Computed values

Calculations on RbRhF$_{5}$ (Imma, No. 74) with DFT-HSE06 yield a largest sphere-integrated Rh moment magnitude of 0.59 μ_B.
Calculations on Sn$_{2}$TeSe (Pmc2$_{1}$, No. 26) with r²SCAN+rVV10 yield a tin 5s occupation number per atom of 1.8, a DOS-weighted average of E − E$_{VBM}$ over occupied Sn 5s states of -6.14 eV, a tin 5p occupation number per atom of 1.9, a tellurium 5s occupation number per atom of 1.8, a DOS-weighted average of E − E$_{VBM}$ over occupied Te 5s states of -11.28 eV and a tellurium 5p occupation number per atom of 4.3.
Calculations on NaSc2BiO6 (#146) with DFT-PBEsol yield a minimum optical phonon frequency ω$_{min}$ at the Γ point (imaginary modes negative) of 141.7 cm-1, an average high-frequency dielectric constant of 5.041 and a polarization-averaged long-wavelength refractive index of 2.245.
Calculations on C$_{13}$H$_{11}$N (Pc, No. 7) with r²SCAN+rVV10 shifted to the HSE06 gap yield a computed absorption threshold measured from the band-gap energy of 0.11 eV, a photon energy hν at the 10 per micron onset of direct absorption of 3.24 eV, an α$_{dir}$(589 nm) of 0.00 per μm and a photovoltaic efficiency limit of a 0.5 μm film from direct optical transitions of 3.0 %.
Calculations on NbCu2 (P6/mmm) with PBEsol+DMFT yield a maximum long-time d-shell magnetic moment in the paramagnetic phase of 0.070 μ_B, a largest instantaneous d-shell magnetic moment of 1.757 μ_B and a quasiparticle mass renormalisation of 1.094.
Calculations on Ca2Sn3O8 (C2/m) with DFT-r2SCAN yield a minimum optical phonon frequency ω$_{min}$ at the Γ point (imaginary modes negative) of 120.9 cm-1, an average high-frequency dielectric constant of 3.442 and a polarization-averaged long-wavelength refractive index of 1.855.
Calculations on K$_{2}$HgTeSe (P2$_{1}$/m, No. 11) with r²SCAN+rVV10 shifted to the HSE06 gap yield a RI at 589 nm (29° from the c axis) of 2.36, a refractive index along the b axis at 589 nm of 2.80 and a refractive index at 589 nm in a direction 37° from the a axis of 3.00.
With DFT-r2SCAN, we obtain for Hf3Zr3GeSb2 (P-62m) a 11 component of the elastic stiffness tensor in Voigt notation of 223 GPa, a 12 component of the elastic stiffness tensor in Voigt notation of 95.0 GPa, a 13 component of the elastic stiffness tensor in Voigt notation of 81.0 GPa, a 33 component of the elastic stiffness tensor in Voigt notation of 197 GPa and a 44 component of the elastic stiffness tensor in Voigt notation of 74.3 GPa.
Calculations on Er2O2(CN2) (P-3m1) with DFT-r2SCAN yield a rigidity modulus of 29.2 GPa, a Young's modulus of 82.0 GPa, a Poisson's ratio of 0.40, a mass per unit volume of 7.19 g/cc, a bulk modulus of 139 GPa and a universal anisotropy index (5G_V/G$_{R}$ + K$_{V}$/K$_{R}$ − 6) of 5.9.
Calculations on a (100)-oriented L12 ScPd$_{3}$ surface (Pm-3m, No. 221) (terminated by ScPd over 2 Pd) with DFT-r2SCAN yield a work function Φ of 4.17 eV.
With DFT-r2SCAN, we obtain for Ba$_{2}$IrCuAl$_{4}$ (Amm2, No. 38) (ε$_{biax}$ = +1.2% in the (100) plane) a longest Ir bond length in the first coordination shell of 2.543 angstrom and an out-of-plane strain normal to (100) of -0.711 %.
Calculations on Sb at the Se position in Rb$_{4}$Th$_{2}$(P$_{2}$Se$_{6}$)$_{3}$ (P-1, No. 2) (most favourable growth environment for this defect, position 2i, (x, y, z) = (0.11, 0.27, 0.83)) with r²SCAN+rVV10 with HSE06 band edges yield an energy of formation for net charge +1 with the electron chemical potential at the VBM of 0.69 eV, an energy of formation for net charge 0 with the electron chemical potential at the VBM of 1.83 eV and an energy of formation for net charge -1 with the electron chemical potential at the VBM of 3.10 eV.
With r²SCAN+U, we obtain for Li$_{2}$Mn$_{2}$(SO$_{4}$)$_{3}$ (C2/c, No. 15) a mean Bader atomic volume of lithium of 3.4 Å³, a mean Bader atomic volume of manganese of 10.2 Å³, a mean Bader atomic volume of sulfur of 3.5 Å³ and a mean Bader atomic volume of oxygen of 15.8 Å³.
With DFT-r2SCAN, we obtain for YPt$_{2}$Ge (Pnma, No. 62) a free-carrier plasma frequency of 2.69 eV, an rms Fermi velocity ⟨v_F²⟩^(1/2) of 3.92 ×10⁵ m/s, a ρ$_{0}$ × λ of 29.0 ×10⁻¹⁶ Ω m², a plasma frequency along the direction where it is lowest of 2.12 eV, a max. plasma freq. of 3.12 eV and a resistivity–mean free path product along the best axis of 22.9 ×10⁻¹⁶ Ω m².
With DFT-r2SCAN, we obtain for Ba5Nb4O15 (P-3m1) a pressure coefficient of the highest-frequency mode of 4.1 cm-1/GPa, a Grüneisen parameter of the highest-frequency mode of 0.59, a min. Grüneisen γ (modes ≥ 50 cm-1) of 0.22 and a bulk modulus B of 121 GPa.
Calculations on Rb$_{3}$YSb$_{2}$O$_{6}$ (P-3m1, No. 164) with DFT-HSE06 yield a computed E$_{g}$ (direct) of 4.19 eV, a computed SOC-corrected band gap of 3.86 eV and a computed minimum direct band gap with spin-orbit coupling of 4.13 eV.